First-principles data

Q: What does DFT-r2SCAN give for BaTl2W2O8 in #166?
A: The cell volume (hexagonal axes, 39 atoms) is 711.6 Å³.

Task: estimate the DFT-PBE result for CuFeOS in #156 (remark: not the ground state).
Answer: unit cell volume 58.78 Å³ and number of formula units Z 1

Q: What does revPBE+D3 give for α-sodium molybdate?
A: The volume of the conventional unit cell (Z = 8) is 758.2 Å³.

Q: What does r2SCAN+D4 give for antimony(III) telluride in #62?
A: The cell volume (20 atoms) is 649.2 Å³.

Q: What does PET-OMat-S (machine-learned potential) give for Mn2SbBi in #187?
A: The cell volume is 87.98 Å³ and the number of atoms in the cell is 4.

Q: What does DFT-r2SCAN give for BaBPO5 in P3221?
A: The cell volume is 308.4 Å³ and the number of formula units Z is 3.

Task: estimate the DFT-r2SCAN result for Co2Al5 in P63/mmc.
Answer: cell volume V 377.4 Å³, number of atoms in the cell 28 and volume per atom 13.48 Å³

Q: What does PET-MAD-S 1.6 (machine-learned potential) give for LiCu3 in #221?
A: The unit cell volume is 46.17 Å³, the number of formula units Z is 1 and the volume per atom is 11.54 Å³.

Q: What does GFN1-xTB (tight binding) give for RuCo2NiSi8 in Cm?
A: The conventional cell volume (24 atoms) is 352.9 Å³.

Q: What does DFT-PBEsol give for GdHgGa in P63/mmc?
A: The unit cell volume (6 atoms) is 131.4 Å³.

Task: estimate the DFT-r2SCAN result for La3ScMg2 in #123.
Answer: conventional cell volume 189.2 Å³, number of atoms in the cell 6 and volume per atom 31.54 Å³

Task: estimate the DFT-r2SCAN result for Pt2Ni2AgRu3 in #107.
Answer: unit cell volume (Z = 2) 218.0 Å³